First-principles data

PdCuP2O7 (C2, #5), neutral O-site vacancy (site 1 of 4), 33-atom supercell, referenced to the pure elements | HSE06 hybrid DFT (remark: not the ground state; doubtful: it includes the strain energy of another functional's geometry) | E_form: 3.87 eV